When ZrNBr in R-3m is calculated with derived from G0W0 with the Bethe-Salpeter equation (from r2SCAN), the theoretical absolute difference between the optical band gap and 4.4 eV is 2.18 eV.